Crystal  Space group  Theory  Result
Fe4Ca2KAs4F2  I4/mmm  r2SCAN  field gradient Vzz (K) -1.00 ×10²¹ V/m²; field gradient's asymmetry (K) 0.22; quadrupole coupling size (K) 1.46 MHz; highest NQR line (K) 0.735 MHz; field gradient Vzz (Ca) 0.57 ×10²¹ V/m²; field gradient's asymmetry (Ca) 0.11
manganese indium chromium selenide MnInCrSe3  Cmcm  r2SCAN  field gradient Vzz (Mn) -5.00 ×10²¹ V/m²; field gradient's asymmetry (Mn) 0.21; quadrupole coupling size (Mn) 39.9 MHz; highest NQR line (Mn) 11.9 MHz; field gradient Vzz (In) -6.14 ×10²¹ V/m²; field gradient's asymmetry (In) 0.08
magnesium iron chromium oxide Mg14FeCrO16  Pmmm  r2SCAN+U  field gradient Vzz (Fe) 18.2 ×10²¹ V/m²; field gradient's asymmetry (Fe) 0.02; field gradient Vzz (Cr) -8.25 ×10²¹ V/m²; field gradient's asymmetry (Cr) 0.71; quadrupole coupling size (Cr) 29.9 MHz; highest NQR line (Cr) 16.2 MHz
barium rhodium nitride Ba2RhN  P4/mmm  r2SCAN+rVV10  field gradient Vzz (Ba) -28.0 ×10²¹ V/m²; field gradient's asymmetry (Ba) 0.21; quadrupole coupling size (Ba) 160 MHz; highest NQR line (Ba) 80.5 MHz; field gradient Vzz (Rh) -17.6 ×10²¹ V/m²; field gradient's asymmetry (Rh) 0.00
Zn3(PO4)2·4H2O  P-1  r2SCAN  field gradient Vzz (P) 1.22 ×10²¹ V/m²; field gradient's asymmetry (P) 0.59
intermetallic La3MnCo8  R3m  r2SCAN  field gradient Vzz (Mn) 1.57 ×10²¹ V/m²; field gradient's asymmetry (Mn) 0.00; quadrupole coupling size (Mn) 12.6 MHz; highest NQR line (Mn) 3.77 MHz
MnZn6  Fm-3m  r2SCAN  field gradient Vzz (Mn) 0.31 ×10²¹ V/m²; field gradient's asymmetry (Mn) 0.00; quadrupole coupling size (Mn) 2.43 MHz; highest NQR line (Mn) 0.730 MHz; field gradient Vzz (Zn) -7.21 ×10²¹ V/m²; field gradient's asymmetry (Zn) 0.31
Fr5ReO6  C2/m  r2SCAN  field gradient Vzz (Re) 6.72 ×10²¹ V/m²; field gradient's asymmetry (Re) 0.15; quadrupole coupling size (Re) 315 MHz; highest NQR line (Re) 94.1 MHz